1. LiO3 [P42nm]: r²SCAN+rVV10 unit cell volume 88.08 Å³, number of atoms in the cell 8
2. calcium digermanide [I4/mmm, tetragonal]: DFT (r2SCAN) unit cell volume 150.5 Å³, number of atoms in the cell 6
3. GeMg2Rh5 [Pbam, orthorhombic]: DFT (r2SCAN) unit cell volume (Z = 2) 225.8 Å³
4. Fr4Au4Se3S [Imm2]: DFT (PBEsol) unit cell volume 868.5 Å³, number of atoms in the cell 24